| crystal | symmetry | method | result |
|---|---|---|---|
| Rb2HgSe2 | I4/mmm | r2SCAN | volume of the unit cell (Z = 2) 424.4 Å³; volume per atom 42.44 Å³ |
| Nb2BC | Cmcm, #63 | PBE | cell volume V (16 atoms) 185.0 Å³ |
| Mn3Rh | Immm, #71 | r2SCAN | cell volume 112.2 Å³; number of atoms in the cell 8; volume per atom 14.02 Å³ |
| Cd3CoO5 | P4/nmm, #129 | r2SCAN+U | unit cell volume (Z = 2) 245.9 Å³; volume per atom 13.66 Å³ |
| SnGe5C2 | R3m, #160 | GFN1-xTB (tight binding) | unit cell volume (hexagonal axes) 465.4 Å³; number of formula units Z 3 |
| Cu4SnP10 | R3m, #160 | r2SCAN | volume of the conventional unit cell (hexagonal axes) 813.8 Å³; number of atoms in the cell 45; volume per atom 18.08 Å³ |
| RbCuCl2 | P4/nmm, #129 | PET-OMat-S (machine-learned potential) | cell volume (8 atoms) 210.4 Å³; volume per atom 26.30 Å³ |
| H-phase Ti2CS | - | PBEsol | cell volume (Z = 2) 96.69 Å³; volume per atom 12.09 Å³ |
| NiO | R-3m, #166 | CHGNet 0.3.0 (machine-learned potential) | volume of the unit cell (hexagonal axes, Z = 3) 56.56 Å³; volume per atom 9.426 Å³ |
| TiPtZnIn | F-43m | PBEsol | cell volume V 259.4 Å³; number of atoms in the cell 16; volume per atom 16.21 Å³ |
| Ta3NbW2Zn2 | I4mm, #107 | PBEsol | volume of the conventional unit cell 257.7 Å³; number of formula units Z 2 |
| Mg2NbO3 | C2/m | HSE06 | conventional cell volume 115.4 Å³; number of formula units Z 2; volume per atom 9.613 Å³ |
| AgZn2 | P6_3/mmc, #194 | PBEsol | cell volume 176.2 Å³; number of formula units Z 4 |
| ordered Cd0.25Hg0.5Zn0.25Te | I-4, #82 | SG4 | cell volume V 522.0 Å³; number of atoms in the cell 16 |
| Ta2OsAl3 | P6_3/mmc, #194 | r2SCAN | cell volume V 183.7 Å³; number of formula units Z 2 |
| Sc2GeTe4 | R-3m | r2SCAN+rVV10 | unit cell volume (hexagonal axes) 611.1 Å³; number of atoms in the cell 21 |
| HgCd4STe4 | R3m, #160 | PET-MAD-S 1.6 (machine-learned potential) | cell volume (hexagonal axes) 995.7 Å³; number of formula units Z 3; volume per atom 33.19 Å³ |
| CoRuAl2 | Fm-3m | r2SCAN | conventional cell volume 197.3 Å³; number of atoms in the cell 16 |
| HgZn2Te3 | Imm2, #44 | LDA | volume of the conventional unit cell 352.0 Å³; number of formula units Z 2; volume per atom 29.33 Å³ |
| Zn4TeSSe2 | Cm | PBE | cell volume (16 atoms) 394.7 Å³ |
| AgInSTe | R3m, #160 | r2SCAN | cell volume (hexagonal axes) 353.5 Å³; number of formula units Z 3 |
| CsSbO3 | Fd-3m | r2SCAN | unit cell volume 1278 Å³; number of atoms in the cell 80 |
| PdTeIBr | P-1, #2 | r2SCAN+rVV10 | conventional cell volume 231.7 Å³; number of formula units Z 2 |
| Ti2MnIr | P4/mmm | r2SCAN | cell volume (4 atoms) 55.84 Å³ |